r²SCAN predicts that TiTaWAl (P4mm) has a compression modulus of 177 GPa.
r²SCAN predicts that the La-Mg-Ag compound LaMg<sub>8</sub>Ag<sub>4</sub> (#139) has a density of states at the Fermi energy of 0.54 per eV per atom.